crystal & space group & case & theory & lattice thermal conductivity within one 100 nm grain (a) [W/(m K)] & lattice thermal conductivity within one 100 nm grain (b) [W/(m K)] & lattice thermal conductivity within one 100 nm grain (c) [W/(m K)] \\
\hline
FeInF₆ & #148 & temperature: 300 K & r²SCAN+U & 3.6 & 3.6 & 4.8 \\
Cs₃V₂Cl₉ & #194 & temperature: 300 K & r²SCAN+U+rVV10 & 0.52 & 0.52 & 0.47 \\
Ba2Cu2NiF12 & P-1 & at 300 K & r²SCAN+U & 1.7 & 1.6 & 1.3 \\
Sr₂La₂O₅ & #64 & temperature: 300 K & DFT-r2SCAN & 1.9 & 1.7 & 2.0 \\
Sn₃S₄ & #12 & temperature: 300 K & r²SCAN+rVV10 & 0.93 & 1.8 & 0.55 \\
KSnAsS₅ & #55 & temperature: 300 K & r²SCAN+rVV10 & 0.32 & 0.37 & 0.73 \\
BaP3 & C2/m & at 600 K & DFT-r2SCAN & 1.6 & 1.1 & 0.85 \\
La₃CrWO₆S₃ & #176 & temperature: 600 K & DFT-r2SCAN & 1.2 & 1.2 & 2.5 \\
Sr2AlVO5 & Ima2 & at 300 K & r²SCAN+U & 2.2 & 3.2 & 4.0 \\
Ba2CoSi2O7 & P-421m & at 300 K & r²SCAN+U & 1.9 & 1.9 & 1.7 \\
BaSrZnS₃ & #62 & temperature: 600 K & r²SCAN+rVV10 & 1.0 & 1.4 & 0.88 \\
InGeSe & R-3m & at 300 K & r²SCAN+rVV10 & 8.2 & 8.2 & 0.86 \\
KDyS₂ & #166 & temperature: 300 K & r²SCAN+rVV10 & 4.6 & 4.6 & 1.7 \\
CaYO(BO₃) & #62 & temperature: 600 K & DFT-r2SCAN & 1.7 & 3.1 & 1.9 \\
SrMg2Al2N4 & Cm & at 300 K & DFT-r2SCAN & 6.1 & 12 & 5.9 \\
Ba₂YInS₅ & #36 & temperature: 600 K & r²SCAN+rVV10 & 1.6 & 0.55 & 0.73 \\
γ-FeO(OH) & #36 & temperature: 300 K & r²SCAN+U+rVV10 & 14 & 3.3 & 14 \\
HfGeTe₄ & #36 & temperature: 600 K & r²SCAN+rVV10 & 2.4 & 0.29 & 0.88 \\
ScNbCo₂Bi₂ & #31 & temperature: 300 K & DFT-r2SCAN & 6.3 & 5.5 & 7.2 \\
CaMg₃O₄ & #47 & temperature: 600 K & DFT-r2SCAN & 4.9 & 3.6 & 3.4 \\
Ba₂BiCmO₆ & #14 & temperature: 300 K & DFT-r2SCAN & 1.6 & 1.6 & 1.3 \\
RbBa₄Sb₃O & #140 & temperature: 600 K & r²SCAN+rVV10 & 0.48 & 0.48 & 0.57 \\
Ca₃MgSn₂ & #72 & temperature: 600 K & DFT-r2SCAN & 0.83 & 0.74 & 1.1 \\
Mg₂VO₃(PO₄) & #8 & temperature: 300 K & DFT-r2SCAN & 2.4 & 2.2 & 2.5 \\
CsMgSb & #129 & temperature: 300 K & r²SCAN+rVV10 & 2.1 & 2.1 & 0.69 \\
SrSnB₂S₆ & #148 & temperature: 300 K & DFT-r2SCAN & 1.2 & 1.2 & 0.84 \\
Li₈GeO₆ & #185 & temperature: 300 K & DFT-r2SCAN & 5.2 & 5.2 & 4.7 \\
Mg2Mn(PO4)2 & P21/c & at 300 K & r²SCAN+U & 4.4 & 3.4 & 4.3 \\
Sr₂Mn₃O₈ & #12 & temperature: 600 K & r²SCAN+U & 3.3 & 4.0 & 4.8 \\
LaScS3 & Pnma & at 300 K & DFT-r2SCAN & 1.2 & 2.4 & 1.4 \\
Ni5(SeO3)4Br2 & P-1 & at 600 K & r²SCAN+U & 1.5 & 1.1 & 0.86 \\
Y3SbO7 & P-1 & at 300 K & DFT-r2SCAN & 2.9 & 2.7 & 3.2 \\